Calculated properties

According to GGA-PBEsol, NaCl-type MgTe has a cell volume of 206.0 Å³, a number of formula units Z of 4 and a volume per atom of 25.75 Å³.
According to GGA-PBE, trigonal hafnium tungsten oxide Hf2WO7 [P-3, #147] has a cell volume (Z = 2) of 304.0 Å³.
At the r²SCAN level, orthorhombic scandium hafnium nitride Sc2HfN2 [Immm, #71] shows a cell volume (10 atoms) of 139.4 Å³.
According to HISS, orthorhombic intermetallic BaAuSn [Pnma, #62] has a cell volume (Z = 4) of 344.6 Å³.
At the GGA-PBE level, AlGaN2 [R3m] shows a cell volume (hexagonal axes) of 134.4 Å³ and a number of formula units Z of 3.
According to GGA-PBEsol, tetragonal intermetallic CaMgLa4Zn6 [I4/mmm, #139] has a cell volume of 567.4 Å³, a number of atoms in the cell of 24 and a volume per atom of 23.64 Å³.
According to revTPSS, Ta3Pd [Cmmm] has a cell volume of 134.7 Å³ and a number of formula units Z of 2.
At the r²SCAN level, tetragonal tin cadmium telluride SnCd3Te4 [I-42m, #121] shows a cell volume (16 atoms) of 607.0 Å³.